According to r2SCAN, MoTc₂Al₂Ge₄ (space group No. 107) has a total spin moment of 0.00 μB per formula unit.
According to r2SCAN, Ti₂TcGa (space group No. 123) has a total spin moment of 0.00 μB per formula unit.